CsH2AsO4 (Fdd2)
functional: r²SCAN
maximum e31,f of a clamped film: 0.11 C/m2
maximum piezoelectric energy-harvesting figure of merit (FOM): 0.27 GPa